Calculated properties

Compound & Functional & Remark & Average Born effective charge of La [e] & Average Born effective charge of O [e] & Average Born effective charge of Ta [e] & Average Born effective charge of Zr [e] \\
\hline
amorphous (ZrO2)0.802(La2O3)0.15(Ta2O5)0.048 & r²SCAN+rVV10 & a learned potential made the glass & 4.31 & -2.60 & 5.88 & 5.10 \\